triclinic C₁₂H₂₄Ca₂N₆NiO₂₄ [P1̄] | r2SCAN+U+rVV10 shifted to the HSE06 gap | direct absorption onset at α = 1 μm⁻¹: 4.15 eV | calculated absorption edge offset above Eg: 0.31 eV | direct absorption onset at α = 10 μm⁻¹: 4.88 eV | α_dir(589 nm): 0.00 per μm | ideal solar cell efficiency for a 0.5 μm thick absorber with direct absorption only: 0.0 %
orthorhombic CaPt₅As₂ [Immm] | DFT-r2SCAN | real part of the relative permittivity at 633 nm: 1.8 | dielectric loss factor ε″ at 633 nm wavelength: 19
monoclinic C₃₆H₃₆N₂O₃Zn [C2] | r2SCAN+rVV10 | average electron effective mass: 26.00 m₀
Li6WP4 [P63mc] | DFT-r2SCAN | electron effective mass for density of states calculations: 4.2 m₀ | conduction band effective density of states Nc at room temperature: 2.2e+20 per cm³ | energy offset of the second conduction band from the first: 0.00 eV | mh: 1.3 m₀ | effective hole mass for density of states calculations: 1.7 m₀ | effective density of states in the valence band at room temperature: 5.4e+19 per cm³
monoclinic La₄Sn₂O [P2₁/m] | DFT-r2SCAN | (ρλ)_max (worst transport axis): 115 ×10⁻¹⁶ Ω m² | spin polarization P of the electric current: 40 %
TmNi4Cd [F-43m] | DFT-r2SCAN | unscreened Drude ħω_p: 3.76 eV | energy of the lowest plasmon mode: 9.01 eV | LSPR quality factor −ε′/ε″ (λ = 633 nm): 0.68 | absorptance averaged over the solar spectrum in the opaque limit: 37 % | visible light transmission (VLT) through a 10 nm film: 30 % | absorptive part ε2 of the interband dielectric function averaged from 800 to 2500 nm: 53
tetragonal Zr₄O₅N₂ [I4cm] | DFT-r2SCAN | powder SHG coefficient: 2.11 pm/V | max. d_SHG (all polarizations parallel): 2.63 pm/V | Miller coefficient: 0.017 pm/V
A15 Mo₃Pt [Pm3̄n] | PBEsol with spin–orbit coupling | superconducting gap parameter Δ: 1.5 meV | relative spread of the superconducting gap: 58 % | London magnetic penetration depth: 61 nm | SC coherence length (ξ): 24 nm | phonon-enhanced Sommerfeld coefficient: 19 mJ/(K² mol of formula units) | total DOS at the Fermi level (both spins): 1.01 per eV per atom
cubic Er₂MgS₄ [Fd3̄m] | DFT-r2SCAN (remark: 4f levels left out) | energy above the convex hull: 0.0 meV per atom | density: 4.80 g/cm3 [observed: Er2MgS4 (MnY2S4 type, Cmc21): density = 5.47 g/cm³ (X-ray)]
ScTaGe [I4/mmm] | DFT-r2SCAN | occupation n_3d per Sc atom: 1.8 | occupied Sc 3d band center relative to the Fermi level: -1.64 eV | occupation n_5d per Ta atom: 4.1 | occupied Ta 5d band center relative to the Fermi level: -2.11 eV | occupation n_4s per Ge atom: 1.4 | occupied Ge 4s band center relative to the Fermi level: -8.97 eV
monoclinic SrGa₂O₄ (strontium gallate) [P2₁/c], Li_Sr center, 4e Wyckoff site, (x, y, z) = (0.22, 0.61, 0.23) | DFT-HSE06 | zero-phonon line for electron capture in charge state 0: 3.48 eV | relaxation energy E_rel (electron capture, initial charge 0): 1.66 eV | average phonon energy ⟨ħω⟩ for electron trapping at a defect of charge 0: 55 meV | lower bound on the electron–phonon coupling strength (Huang–Rhys S) for electron capture at defect charge 0: 30.4 | classical NMP barrier (e⁻ capture, initial charge state 0): 0.50 eV | luminescence band maximum for radiative capture of an electron by the defect with charge 0: 1.82 eV
monoclinic Cr₂P₄O₁₃ (chromium(III) tetraphosphate) [P2₁/c] | r2SCAN+U | elastic constant C11: 151 GPa | elastic constant C12: 61.2 GPa | elastic constant C13: 32.2 GPa | elastic constant C22: 135 GPa | elastic constant C23: 11.7 GPa | elastic constant C33: 147 GPa
orthorhombic barium silicide | HSE06 with spin–orbit coupling | 600 K thermoelectric power (TEP) without doping: 53 μV/K | 900 K thermoelectric power (TEP) without doping: -67 μV/K
hexagonal LiBeSb [P6₃mc], valence-band holes | r2SCAN with spin–orbit coupling (remark: The undoped crystal's own electrons and holes change the coefficient by 10 μV/K or more up to 10¹⁸ per cm³ at 900 K, and the second set's often at heavier doping and lower temperature too. Those values hang on the gap, and on giving electrons and holes the same relaxation time. r2SCAN usually makes a gap too narrow. HSE06 gives these bands a gap of 1.12 eV) | (PF/τ)_max (300 K): 3.9 ×10¹⁰ W/(m K² s) | (PF/τ)_max (600 K): 12 ×10¹⁰ W/(m K² s) | (PF/τ)_max (900 K): 22 ×10¹⁰ W/(m K² s)
tetragonal EuCuSCl [P4/nmm] | SevenNet-l3i5 (machine-learned potential) | mean atomic volume: 20.5 A^3/atom
Ga2Si2O7 [P21/c] | DFT-r2SCAN | √⟨u²⟩ per Cartesian component for Ga at 0 K: 0.037 Å | √⟨u²⟩ per Cartesian component for Si at 0 K: 0.040 Å | √⟨u²⟩ per Cartesian component for O at 0 K: 0.055 Å
tetragonal CrGeON [P4/nmm] | r2SCAN+rVV10 | largest magnetic moment from the spin density integrated over an atomic sphere: 1.94 μB
orthorhombic Zr₂GaP [Cmcm] | DFT-r2SCAN | plasma energy ħω_p: 3.42 eV | root mean square (RMS) electron velocity on the Fermi surface: 4.71 ×10⁵ m/s | ρ0 × λ: 21.7 ×10⁻¹⁶ Ω m² | lowest plasma frequency ωp: 3.07 eV | ωp,max: 3.92 eV | figure of merit ρλ along the optimal transport axis: 16.7 ×10⁻¹⁶ Ω m²
cubic Ir₇Hg [Fm3̄m], biaxially strained by -1.5% in the (111) plane | MVS | mean density of states in a window of roughly ±0.2 eV centred on EF: 0.804 states/eV per atom
orthorhombic AgBiSCl₂ [Cmcm], Bi_Ag center | r2SCAN with HSE06 band edges (remark: further charges may be stable) | no. of unpaired e⁻ (charge +2): 0.00 | no. of unpaired e⁻ (charge +1): 1
MgHf2O5 [Cmcm], electrons | r2SCAN with spin–orbit coupling | Seebeck coefficient α for a doping density of 1e+18/cm³ at 600 K: -638 μV/K | Seebeck coefficient α for a doping density of 1e+19/cm³ at 600 K: -442 μV/K | Seebeck coefficient α for a doping density of 1e+20/cm³ at 600 K: -259 μV/K | Seebeck coefficient α for a doping density of 1e+21/cm³ at 600 K: -107 μV/K
YSeCl [F-43m] | DFT-PBEsol | formation enthalpy: -1.98 eV per atom
orthorhombic CsLi₂Cl₂F [Cmcm] | r2SCAN+rVV10 | Vzz at the F nucleus: -2.15 ×10²¹ V/m² | EFG asymmetry parameter η at the F site: 0.30
B4AsP3 [P-43m] | DFT-r2SCAN | theoretical Vickers hardness (Hv, empirical model): 24.81 GPa | longitudinal sound velocity vl (polycrystalline): 10.29 km s⁻¹ | transverse acoustic velocity vT in polycrystalline form: 6.744 km s⁻¹ | ΘD (elastic): 957.4 K